r2SCAN+U gives MgNiCo2O6 (P-1) a stiffness coefficient c44 of 70.7 GPa, a stiffness coefficient c55 of 88.2 GPa, a stiffness coefficient c66 of 64.8 GPa, a stiffness coefficient c14 of 18.0 GPa, a stiffness coefficient c15 of 5.3 GPa and a stiffness coefficient c16 of -3.7 GPa. r2SCAN meta-GGA gives Sr4AuSn (C2/c) a tin electric field gradient (Vzz) of 9.39 ×10²¹ V/m² and a Sn quadrupolar asymmetry parameter ηQ of 0.02. r2SCAN meta-GGA gives AlPtTa2 (#71) an imaginary part of the interband dielectric function at 0.5 eV of 49, an imaginary part of the interband dielectric function at 0.75 eV of 50, an imaginary part of the interband dielectric function at 1 eV of 37, an imaginary part of the interband dielectric function at 1.25 eV of 34, an imaginary part of the interband dielectric function at 1.5 eV of 26 and an imaginary part of the interband dielectric function at 2 eV of 17. r2SCAN meta-GGA gives Ir4Si3Y2Zn (#115) an yttrium 4d density of states at the Fermi energy per eV per yttrium atom of 0.95, an iridium 5d density of states at the Fermi energy per eV per iridium atom of 0.48, a zinc 3d density of states at the Fermi energy per eV per zinc atom of 0.026 and a silicon 3p density of states at the Fermi energy per eV per silicon atom of 0.53. r2SCAN meta-GGA predicts that BaO6Se2Zn (#14) (for T = 300 K) has a κph of 0.68 W m⁻¹ K⁻¹, a κ_lat without phonon-isotope scattering of 0.68 W m⁻¹ K⁻¹, a lattice thermal conductivity at a crystallite size of 100 nm of 0.64 W m⁻¹ K⁻¹, a lattice contribution to the thermal diffusivity of 0.34 mm²/s, a constant-volume volumetric heat capacity ρc_v of 1.98 MJ/(m³ K) and an anharmonic phonon line width in % of frequency (heat-capacity-weighted average) of 6.7. r2SCAN meta-GGA gives InO12P3Zr2 (#167) an atomic volume of 15 A^3/atom. r2SCAN meta-GGA predicts that Co2S3 (#163) has an atomic volume of 15 A^3/atom. r2SCAN+rVV10 gives Sb2Se5Sn (#1) a stiffness coefficient c45 of -0.5 GPa, a stiffness coefficient c46 of -0.2 GPa and a stiffness coefficient c56 of -0.8 GPa.